Computed values

Task: estimate the DFT-LDA result for Ba₂HfO₄ (space group I4/mmm, tetragonal).
Answer: volume of the unit cell (Z = 2) 224.9 Å³ and volume per atom 16.06 Å³

Q: What does DFT (PBE) give for MgTiO3 (space group I4/mcm)?
A: The volume of the unit cell (20 atoms) is 213.5 Å³.